crystal	symmetry	method	result
AlRhFe2	P4/mmm	PBEsol	unit cell volume 48.93 Å³; number of atoms in the cell 4; volume per atom 12.23 Å³
tetragonal ZrOS	P4/nmm	r2SCAN+rVV10	unit cell volume 82.14 Å³; number of formula units Z 2; volume per atom 13.69 Å³
Pb3GeS4	P4/mmm	LDA	unit cell volume 185.2 Å³; number of formula units Z 1
Ti2Co3PtSi2	Pm	PET-OMat-S (machine-learned potential)	unit cell volume (8 atoms) 104.9 Å³; volume per atom 13.12 Å³
ZnMoBa2N	P4/mmm	BEEF-vdW	unit cell volume (Z = 1) 137.7 Å³
Ti2HfC3	P-3m1	PBE	unit cell volume (Z = 1) 65.39 Å³
Cs2PbBr6	Fm-3m	PBE	unit cell volume 1457 Å³; number of atoms in the cell 36
Yb3CsSe4	P63/mmc	r2SCAN+rVV10	unit cell volume 452.2 Å³; number of formula units Z 2; volume per atom 28.26 Å³
MgBe2H6	F222	HSE06	unit cell volume (Z = 4) 437.8 Å³
In3P2N	P3m1	r²SCAN	unit cell volume (6 atoms) 133.1 Å³
DyPdPtIn	R-3m	PBE	unit cell volume (hexagonal axes) 472.6 Å³; number of formula units Z 6; volume per atom 19.69 Å³
KCdCoF6	Imma	PBE+U	unit cell volume 554.8 Å³; number of atoms in the cell 36
MnTaSi	P-62m	r²SCAN	unit cell volume (9 atoms) 126.4 Å³
Hg3Ca4Sb	I4/mmm	r²SCAN	unit cell volume 434.4 Å³; number of atoms in the cell 16
Y3Sc2AlN6	C2/m	r²SCAN	unit cell volume 303.0 Å³; number of formula units Z 2
NiFe2Hf3	I4/mmm	HSE06	unit cell volume 373.8 Å³; number of formula units Z 4
ordered In0.9375Ga0.0625N	P-42m	r2SCAN+rVV10	unit cell volume (32 atoms) 486.7 Å³; volume per atom 15.21 Å³
PdIrB	Fdd2	r²SCAN	unit cell volume 594.2 Å³; number of atoms in the cell 48
La4Se3SCl4	Pm	HSE06	unit cell volume 298.3 Å³; number of atoms in the cell 12
BeAg2SiS4	I-4	r2SCANh	unit cell volume (Z = 2) 305.6 Å³; volume per atom 19.10 Å³
AlGa2NAs2	I-4m2	PET-MAD-S 1.6 (machine-learned potential)	unit cell volume (Z = 2) 221.4 Å³
Cu2CsBr3	Cmcm	r2SCAN+rVV10	unit cell volume 695.8 Å³; number of atoms in the cell 24
AlIn4P5	R3m	LDA	unit cell volume (hexagonal axes) 722.4 Å³; number of formula units Z 3; volume per atom 24.08 Å³
In4PtLa	Cmcm	r²SCAN	unit cell volume 579.1 Å³; number of atoms in the cell 24